hybrid DFT (HSE06) run on Y(SeO3)Cl in Pnma finished: calculated smallest direct gap = 6.10 eV, calculated band gap with SOC = 6.02 eV
r²SCAN+rVV10 run on C20H15FN2O2 in P-1 finished: calculated smallest direct gap = 2.95 eV
hybrid DFT (HSE06) run on Tl2Sn(BO3)2 in R-3m, #166 finished: calculated smallest direct gap = 4.76 eV, calculated band gap with SOC = 4.65 eV, calculated SOC-corrected minimum direct gap = 4.76 eV
hybrid DFT (HSE06) run on hexagonal perovskite rubidium nickel chloride finished: calculated smallest direct gap = 4.45 eV
HSEsol run on K2ZnSb2Te5 in P2_1/m, #11 finished: calculated smallest direct gap = 1.22 eV, calculated band gap with SOC = 0.96 eV, density = 5.05 g/cm3, energy relative to the most stable decomposition products = 9 meV/atom
hybrid DFT (HSE06) run on La2CuSbSe4S in Pnma, #62 finished: calculated smallest direct gap = 0.93 eV
hybrid DFT (HSE06) run on PdPTe in Pbcn, #60 finished: calculated smallest direct gap = 0.91 eV, calculated band gap with SOC = 0.92 eV, calculated SOC-corrected minimum direct gap = 0.93 eV
hybrid DFT (HSE06) run on Mn5Cr3O16 in Cm, #8 finished: calculated smallest direct gap = 2.12 eV
GW (G0W0@r²SCAN) run on CaV2O5 in Pmmn, #59 finished: calculated smallest direct gap = 2.66 eV, calculated band gap with SOC = 2.66 eV, VBM quasiparticle weight Z = 0.69, Z factor at the conduction band edge = 0.70
hybrid DFT (HSE06) run on LiZnPS4 in I-4 finished: calculated smallest direct gap = 4.26 eV
hybrid DFT (HSE06) run on antiperovskite Sr3GeO in Pnma, #62 finished: calculated smallest direct gap = 0.73 eV, calculated band gap with SOC = 0.70 eV
hybrid DFT (HSE06) run on CeV4O12 in P4/nbm finished: calculated smallest direct gap = 3.06 eV
PBE0 run on Cs2RbTaO4 in R-3, #148 finished: calculated smallest direct gap = 5.62 eV, density = 4.77 g/cm3, energy relative to the most stable decomposition products = 18 meV/atom
hybrid DFT (HSE06) run on C11H20N2O in P21 finished: calculated smallest direct gap = 5.99 eV, calculated band gap with SOC = 5.98 eV
GW (G0W0@r²SCAN) run on Hf3TiO8 in I-42m, #121 finished: calculated smallest direct gap = 5.80 eV, VBM quasiparticle weight Z = 0.77, Z factor at the conduction band edge = 0.75, calculated band gap with SOC = 5.64 eV, calculated SOC-corrected minimum direct gap = 5.79 eV
hybrid DFT (HSE06) run on C30H38N6O4 in P-1, #2 finished: calculated smallest direct gap = 3.89 eV, calculated band gap with SOC = 3.81 eV
hybrid DFT (HSE06) run on Cu2CdGeTe3Se in Cm, #8 finished: calculated smallest direct gap = 0.73 eV, density = 5.85 g/cm3, energy relative to the most stable decomposition products = 10 meV/atom
hybrid DFT (HSE06) run on Ta3SeBr6Cl in P3m1 finished: calculated smallest direct gap = 1.53 eV, calculated band gap with SOC = 1.54 eV, calculated SOC-corrected minimum direct gap = 1.54 eV
hybrid DFT (HSE06) run on Ba5Bi2O2 in P4/mmm finished: calculated smallest direct gap = 0.71 eV
DFT (r2SCAN) run on Ba3SrOs2O9 in P-3m1, #164 finished: calculated smallest direct gap = 1.24 eV, calculated band gap with SOC = 1.04 eV
hybrid DFT (HSE06) run on C8H8N2O4 in P-1, #2 finished: calculated smallest direct gap = 3.02 eV, calculated band gap with SOC = 3.01 eV
hybrid DFT (HSE06) run on Fr2TlBiI6 in Fm-3m, #225 finished: calculated smallest direct gap = 1.49 eV, calculated band gap with SOC = 0.16 eV, calculated SOC-corrected minimum direct gap = 0.16 eV
r²SCAN+U run on Li4Co3V(PO4)4 in Pm, #6 finished: calculated smallest direct gap = 1.45 eV
r²SCAN+rVV10 run on C12OBr10 in P-1, #2 finished: calculated smallest direct gap = 2.75 eV